{"compound": "monoclinic Ca2 Fe1 Si2", "space_group": "C2/m", "method": "r²SCAN", "minimum iron–silicon bond distance d_min [Å]": 2.45, "nearest-neighbour Si–Si distance [Å]": 2.49, "minimum calcium–silicon bond distance d_min [Å]": 2.95}